Calculated properties

Task: estimate the DFT-r2SCAN result for tetragonal ZnAs2 (P41212).
Answer: magnetic moment 0.00 μB/formula unit

Q: What does PBEsol+SOC give for orthorhombic VAsSiO (Pmma) (remark: another spin order may be lower)?
A: The magnetic moment is 1.32 μB/formula unit.